Calculated properties

LaCO [C2/m, #12]
functional: r²SCAN
remark: without LO-TO splitting
highest optical phonon frequency at Γ: 1921 cm⁻¹

alpha-TeO2 [P41212], O vacancy
functional: r2SCAN with HSE06 band edges
remark: further charges may be stable
zero-phonon line (ZPL) for electron capture at q = +2: 2.21 eV
lattice reorganization energy λ (e⁻ capture, initial q = +2): 1.49 eV
mean phonon energy ħω for electron capture at q = +2: 29 meV
lower bound on the Huang–Rhys factor S for electron capture in charge state +2: 51.1
classical barrier for nonradiative electron capture in the +2 charge state: 0.09 eV
luminescence band maximum for radiative capture of an electron by the defect with charge +2: 0.72 eV

InP, interstitial tin diffusion, neutral charge state
functional: r²SCAN
migration barrier for 3D percolation: 0.84 eV

BiCuO2 [P21/m], Bi vacancy
functional: r2SCAN+rVV10 with HSE06 band edges
remark: further charges may be stable
(3-/2-) charge transition level above the VBM: 0.54 eV
(3-/2-) charge transition level below the CBM: 1.29 eV

silicon niobium tantalum lead oxide glass (Si0.34Nb0.33Ta0.28Pb0.05O2.255)
functional: r2SCAN+rVV10
remark: a learned potential made the glass
harmonic cV at 100 K: 0.174 J/g·K
harmonic cV at 150 K: 0.257 J/g·K
harmonic cV at 200 K: 0.321 J/g·K
harmonic cV at 250 K: 0.372 J/g·K
harmonic cV at 300 K: 0.412 J/g·K
harmonic cV at 400 K: 0.469 J/g·K

AuCrO2 [Cmcm, #63]
functional: PBEsol+U
magnetic moment per atom: 0.0 μB/atom

Ti3Cu2O [P4_132, #213]
functional: r²SCAN
V/N: 13 A^3/atom

Sr2Rh4Ga3Sn [P-4m2, #115]
functional: r²SCAN
lightness in the CIE L*a*b* color space: 81
color coordinate a*: -2
b* value: 4
chroma C*: 5

Na5Dy4Si4O16F [I-4, #82]
functional: r²SCAN
max. EO coefficient rij: 0.31 pm/V
maximum electro-optic figure of merit n³r: 1.58 pm/V
largest electro-optic n³r normalised to the permittivity along the field: 0.13 pm/V

Pt7Al2Sn [I4/mmm, #139]
functional: r²SCAN
number of electrons in occupied 5d states per Pt atom: 9.1
occupied Pt 5d band centre relative to EF: -3.29 eV
number of electrons in occupied 3p states per Al atom: 2.2
occupied Al 3p band centre relative to EF: -4.14 eV
number of electrons in occupied 5s states per Sn atom: 1.4
occupied Sn 5s band centre relative to EF: -8.21 eV

LiLaGe2 [Pnma, #62], silicon on the germanium site (Si_Ge) (4-fold site), 1 of 16 replaced
functional: HSE
electronic density of states near the Fermi level (within about 0.4 eV): 0.201 states/eV per atom

γ-K2CO3
functional: r²SCAN
Pugh ratio (K/G): 2.25
longitudinal acoustic velocity: 4.42 km/s
shear sound velocity: 2.33 km/s
Debye-averaged speed of sound: 2.61 km/s
θ_Debye: 312 K
lower limit of lattice thermal conductivity: 0.81 W/mK

Ca3Ni6PtB2 [R-3m, #166]
functional: r²SCAN
number of electrons in occupied 3d states per Ni atom: 8.9
occupied Ni 3d band centre relative to EF: -2.05 eV
number of electrons in occupied 5d states per Pt atom: 9.3
occupied Pt 5d band centre relative to EF: -3.43 eV
number of electrons in occupied 2p states per B atom: 2.8
occupied B 2p band centre relative to EF: -4.30 eV

Ti3Ni4Ge2Si2 [Immm]
functional: r²SCAN
mean net atomic charge of Ti from Bader analysis: 1.43 e
mean net atomic charge of Ni from Bader analysis: -0.59 e
mean net atomic charge of Ge from Bader analysis: -0.96 e
mean net atomic charge of Si from Bader analysis: 0.01 e

NiPt3Al [Cmcm, #63]
functional: r²SCAN
magnetic moment at the Ni site: 0.87 μ_B

Rb3CuO3 [P-1, #2]
functional: r²SCAN
n-type DOS effective mass: 18 m_e
effective density of states in the conduction band at 300 K: 1.9e+21 cm⁻³
splitting between the lowest and second-lowest conduction bands: 0.44 eV
effective mass (holes): 7.9 m_e
hole DOS mass mdh: 8.5 m_e
valence-band effective DOS at 300 K: 6.3e+20 cm⁻³

AuCuBr6 [R-3]
functional: GGA-PBEsol
min. optical phonon freq. at Γ (imag. as negative): 36.46 cm⁻¹

CdZn5STe3Se2 [Pm, #6]
functional: HSE
V/N: 26 A^3/atom

Se-As glass (44 at.% As, balance Se)
functional: r2SCAN+rVV10
remark: a learned potential made the glass
harmonic cV at 500 K: 0.317 J/g·K
harmonic cV at 600 K: 0.319 J/g·K

P-3c1 Mg4Nb2O9(0001) covered by I-42d CuPN2(100)
functional: r2SCAN+rVV10 with HSE06 band edges
valence band offset ΔEv (positive if lower in Mg4Nb2O9): 2.16 eV
conduction band offset ΔEc (positive if lower in Mg4Nb2O9): 0.21 eV

Mg4CuAg [I422, #97]
functional: r²SCAN
remark: metallic, and in good metals electrons carry most of the heat
κel at 300 K from the Wiedemann–Franz relation: 140 W/mK
Pugh ratio (K/G): 2.90
longitudinal acoustic velocity: 4.66 km/s
shear sound velocity: 2.27 km/s
Debye-averaged speed of sound: 2.55 km/s
θ_Debye: 284 K
lower limit of lattice thermal conductivity: 0.72 W/mK

Fm-3m Pb(110) on P6/mmm NdGa2(10-11)
functional: r2SCAN+rVV10
work of separation: 1.34 J/m^2
shortest nearest-neighbor distance across the interface: 2.88 Å
Φ(Pb) − Φ(NdGa2): -0.0965 eV

KSi [P-43n]
functional: r²SCAN
average phonon frequency of the K atoms: 102 cm⁻¹
average phonon frequency of the Si atoms: 238 cm⁻¹

La2NiGaO6 [C2/m, #12], in the ferromagnetic phase
functional: GGA-PBEsol
θD^el: 379.1 K

Hf2ZrN2 [R3m, #160], carbon on the nitrogen site (C_N) (site 1 of 2), 1 of 14 replaced
functional: HSE
electronic density of states near the Fermi level (within about 0.4 eV): 0.429 states/eV per atom

pyrochlore Sc2Si2O7 [Fd-3m]
functional: HSE
ε∞: 3.85
refractive index n: 1.96
birefringence Δn: 0.000
sub-bandgap reflectance: 0.105
electronic contribution to the polarizability: 11.6 Å³ per formula unit
lab value: Sc2Si2O7 (C2/m): refractive index = 1.754 (at 589 nm, least principal value)

RbTmMgTe3 [Cmcm, #63]
functional: r2SCAN+rVV10
remark: 4f levels left out
E_hull: 7 meV atom⁻¹
ρ_calc: 5.30 g/cm^3
formation energy per atom including spin-orbit coupling: -1.402 eV per atom

ZrRuIrAl [F-43m, #216]
functional: r²SCAN
Pugh ratio (K/G): 1.84
longitudinal acoustic velocity: 5.87 km/s
shear sound velocity: 3.30 km/s
Debye-averaged speed of sound: 3.67 km/s
θ_Debye: 438 K
lower limit of lattice thermal conductivity: 1.1 W/mK

Ca4AgSnN2 [Amm2, #38], +2.4% strain applied along the [001] axis
functional: PET-OMAD-S (machine-learned potential)
total energy per atom referenced to zero strain: 2.269 meV atom⁻¹
stress along the uniaxial loading direction (positive for tension): 1.402 GPa

Mn3Co [Immm, #71]
functional: r²SCAN
logarithmic derivative of the magnetic moment with respect to volume: 0.67
bulk modulus (K): 113 GPa

Mg2FeO4 [Cmmm]
functional: r2SCAN+U
V/N: 10 A^3/atom

MgAlON [Pca21]
functional: HSE
calculated E_gap: 4.3 eV